When a tetragonal ZnSnAs$_2$(110)/hexagonal MoS$_2$(0001) heterostructure is calculated with r2SCAN+rVV10 with HSE06 band edges, the band offset VBM(ZnSnAs$_2$) − VBM(MoS$_2$) is 0.50 eV and the band offset CBM(ZnSnAs$_2$) − CBM(MoS$_2$) is -0.31 eV. We ran r2SCAN meta-GGA on Zn$_{11}$MgY [C2/m, #12] and found that its resistivity–mean free path product along the worst axis is 21.3 ×10⁻¹⁶ Ω m².